compound; symmetry; theory; net moment per formula unit [μB]
Mn2Pd6Cu; Fmmm; r2SCAN; 0.00